DFT results

r²SCAN+rVV10 gives FeB-type YPt in Pnma a net moment per formula unit of 0.00 μB.

r²SCAN+U predicts that PbCrAsO6 in P312 has a net moment per formula unit of 0.00 μB.

DFT-r2SCAN predicts that TiV3O8 in C222, No. 21 (remark: another spin order may be lower) has a net moment per formula unit of 3.0 μB.

HSE06+D3 predicts that RbPbF3 (rubidium lead fluoride) in R3c, No. 161 has a net moment per formula unit of 0.00 μB.

DFT-r2SCAN predicts that Lu3As5O12 in R3, No. 146 has a net moment per formula unit of 0.00 μB.

DFT-r2SCAN gives FeAl4 in Im-3m, No. 229 a net moment per formula unit of 1.89 μB.

optB86b-vdW predicts that AgNi2VS4 in P-42m (remark: other calculations of this phase find no net moment) has a net moment per formula unit of 1.69 μB.

r²SCAN+U predicts that Rb3VNF5 in I4/m, No. 87 has a net moment per formula unit of 0.00 μB.

DFT-HSE06 predicts that CsTa3O6(SeO3)2 in P-3m1, No. 164 has a net moment per formula unit of 0.00 μB.

r²SCAN+U predicts that Cu3ZnV4O14 in P1, No. 1 (remark: the magnetic order is undecided) has a net moment per formula unit of 1.00 μB.

r²SCAN+rVV10 predicts that pyrite-type MgSe2 in Pa-3 has a net moment per formula unit of 0.00 μB.

DFT-r2SCAN gives BaZnGe in P63/mmc, No. 194 a net moment per formula unit of 0.00 μB.